InAl3N3Sb in Pm, no. 6 was studied in DFT (PBEsol), where its volume of the conventional unit cell equals 126.8 Å³ and its number of formula units Z equals 1. the Ti-V compound Ti5V2 in R-3m, no. 166 was studied in r2SCAN meta-GGA, where its unit cell volume (hexagonal axes) equals 340.7 Å³ and its number of formula units Z equals 3. Within r²SCAN+D3(BJ), CBrN in R3m, no. 160 is found to have a unit cell volume (hexagonal axes) of 195.5 Å³, a number of formula units Z of 3 and a volume per atom of 21.73 Å³. Within DFT (PBEsol), the Co-Pt-Cu compound Co2Pt2Cu3 in R3m, no. 160 is found to have a unit cell volume (hexagonal axes, Z = 3) of 261.7 Å³. Within r²SCAN+rVV10, cubic ZrO2 is found to have a volume of the conventional unit cell (Z = 4) of 131.3 Å³. the potassium tin telluride K2SnTe5 in I4/mcm, no. 140 was studied in r2SCAN meta-GGA, where its unit cell volume equals 1335 Å³ and its number of formula units Z equals 4. the Fe-Pt-Pd compound FePt4Pd4 in I4/mmm, no. 139 was studied in DFT (PBEsol), where its cell volume V equals 261.1 Å³, its number of formula units Z equals 2 and its volume per atom equals 14.50 Å³. the Hf-Cu-Ga compound HfCuGa in P-62m, no. 189 was studied in OFR2, where its unit cell volume (9 atoms) equals 139.2 Å³. chalcocyanite (CuSO4) was studied in DFT (PBEsol), where its cell volume (Z = 4) equals 270.1 Å³. LiBGeO4 in I-4, no. 82 was studied in DFT (PBE), where its volume of the unit cell (Z = 2) equals 144.8 Å³. Within r²SCAN+rVV10, β-PbO in Pbcm is found to have a unit cell volume (8 atoms) of 153.8 Å³. wurtzite CdSe was studied in DFT (PBEsol), where its volume of the unit cell (Z = 2) equals 112.1 Å³ and its volume per atom equals 28.02 Å³.